Computed values

| Compound | Space group | System | Method | Remark | Result |
|---|---|---|---|---|---|
| Na2CuN | P4/mmm | - | DFT (PBEsol) | - | mean atomic volume 21 Å3/atom |
| SrPtSn2 | P21/m | - | DFT (r2SCAN) | - | C11 94.3 GPa; C12 33.3 GPa; C13 50.3 GPa; C22 118 GPa; C23 69.4 GPa; C33 123 GPa |
| SmScSi | I4/mmm | - | DFT (r2SCAN) | - | ε1 at 633 nm 2.7; optical dielectric constant (imaginary part, 633 nm) 20 |
| Ca2Co | I4/mmm | - | DFT (r2SCAN) | - | density of electronic states at εF 0.66 per eV per atom |
| Sc3InO2 | Pmmn | - | r²SCAN, with independent particles | - | imaginary refractive index k of the film at 193 nm 1.24; film refractive index at 193 nm 1.21 |
| PtSiS | Pca21 | - | hybrid DFT (HSE06) | - | effective mass of electrons 0.28 mₑ |
| Sr3CuRhO6 | C2/c | (11-1) surface, ending in Sr over Sr and 2 O | DFT (r2SCAN) | - | change in distance of the outermost Sr atoms from the slab midplane on relaxation -0.24 Å |
| HfPd9Bi2 | P4/mmm | - | DFT (r2SCAN) | - | number of 6p electrons per bismuth atom in filled states 3.0; occupied Bi 6p band centre relative to EF -4.57 eV |
| Zr2PdIn | P4/mmm | - | DFT (PBEsol) | - | mean atomic volume 19 Å3/atom |
| KGdSe2 | R-3m | - | r²SCAN+rVV10 | - | energy offset ΔE to the next same-spin valence band 0.00 eV |
| CrAl12 | Im-3 | - | DFT (PBEsol) | - | B0 94 GPa |
| SrGa4O7 | C2/c | holes in the valence band | r²SCAN with spin–orbit coupling | - | S at carrier concentration 1e+18 cm⁻³ and T = 600 K 724 μV/K; S at carrier concentration 1e+19 cm⁻³ and T = 600 K 525 μV/K; S at carrier concentration 1e+20 cm⁻³ and T = 600 K 326 μV/K; S at carrier concentration 1e+21 cm⁻³ and T = 600 K 115 μV/K |
| CdSiSb2 | I-42d | - | perturbation theory (r²SCAN) | - | high-frequency dielectric constant used as input to AMSET 14.6 |
| Cu2CdSnSe2S2 | C2 | - | DFT (r2SCAN) | - | modulus of rigidity 23.7 GPa; E 63.5 GPa; Poisson ratio 0.34; mass density 5.28 g/cm³; bulk modulus 65.8 GPa; universal anisotropy factor AU 0.95 |
| Y2NbPt4Ge3 | P-4m2 | - | DFT (r2SCAN) | - | reflectivity at 450 nm 49 %; reflectivity at 550 nm 47 %; reflectivity at 633 nm 43 %; reflectivity at 650 nm 43 % |
| CuScHfS4 | Imma | point defect Cu_Sc, growth conditions giving the lowest defect formation energy | r²SCAN with HSE06 band edges | further charges may be stable | midgap formation energy 0.97 eV |
| (010) Mg2CdTe3 surface | Cc | 20.5 Å slab | hybrid DFT (HSE06) | - | surface electron affinity χ 3.4 eV |
| LiAg2SbSeS3 | P21/c | - | DD-r²SCANH with spin-orbit coupling | - | minimum direct energy gap less the fundamental gap with the dielectric-dependent hybrid DD-r²SCANH 0.04 eV |
| ScAs (100) [Fm-3m] grown on CaP (10-10) [P-62m] | - | - | r²SCAN+rVV10 | this method failed a lab check: work of separation | work of separation per unit area 1.22 J m-2 |
| Au2In3Sn | R3m | - | DFT (PBEsol) | - | B0 73 GPa |
| Eu4MgTi3O12 | P-1 | - | hybrid DFT (HSE06) | - | calculated VBM–CBM gap 0.1 eV |
| MgCu2P4 | Fddd | - | DFT (r2SCAN) | - | number of 3d electrons per copper atom in filled states 9.7; DOS-weighted average of E − E_VBM over occupied Cu 3d states -3.22 eV; number of 3p electrons per phosphorus atom in filled states 3.9; DOS-weighted average of E − E_VBM over occupied P 3p states -4.55 eV |
| ZnInAlTeSe3 | P1 | - | DFT (r2SCAN) | signs depend on the cell's orientation | d14 coefficient for second-harmonic generation 36.8 pm/V; d32 coefficient for second-harmonic generation 9.72 pm/V; d11 coefficient for second-harmonic generation 8.13 pm/V; d13 coefficient for second-harmonic generation 5.79 pm/V; d31 coefficient for second-harmonic generation -4.68 pm/V; d22 coefficient for second-harmonic generation 4.31 pm/V |
| RbSrNpCl6 | P-31c | - | r²SCAN+U | - | mean atoms-in-molecules (AIM) basin volume for Rb 30.0 Å^3; mean atoms-in-molecules (AIM) basin volume for Sr 19.2 Å^3; mean atoms-in-molecules (AIM) basin volume for Np 21.5 Å^3; mean atoms-in-molecules (AIM) basin volume for Cl 38.3 Å^3 |